DFT results

With r²SCANh, we obtain for Cu14Hg6CdIn13BS35 (P1) a formation energy of -0.58 eV/atom.
Calculations on Fe7Ga (I4/mmm) with DFT (r2SCAN) yield a formation energy of -0.06 eV/atom.
Calculations on Co4Ni5In (P4/mmm) with DFT (r2SCAN) yield a formation energy of 0.10 eV/atom.
Calculations on Ca2Ni3O8 (C2/m) with r²SCAN+U+rVV10 yield a formation energy of -1.58 eV/atom.
With DFT (r2SCAN), we obtain for Nb5Ga4 (P63/mcm) a formation energy of -0.42 eV/atom.
Calculations on Hf4Se7Te (P3m1) with N12 (remark: doubtful: it includes the strain energy of another functional's geometry) yield a formation energy of -1.18 eV/atom.
Calculations on Zr2Ag3PdSn2 (Pn-3m) with hybrid DFT (HSE06) yield a formation energy of -0.26 eV/atom.
With DFT (r2SCAN), we obtain for TiNb3Ru4 (P4/mmm) a formation energy of -0.39 eV/atom.